First-principles data

DFT-PBEsol predicts that Ca2SeTe (R-3m) has a conventional cell volume (hexagonal axes) of 337.2 Å³ and a number of formula units Z of 3.

SCAN predicts that AlAsO4 (Cmmm) has a volume of the unit cell (12 atoms) of 106.9 Å³ and a volume per atom of 8.910 Å³.

DFT-r2SCAN gives ordered CaCd0.5Hg0.5Ge (P-4m2) a volume of the conventional unit cell of 143.1 Å³ and a number of atoms in the cell of 6.

DFT-r2SCAN gives YNi2Sn2 (I4/mmm) a unit cell volume of 195.3 Å³, a number of atoms in the cell of 10 and a volume per atom of 19.53 Å³.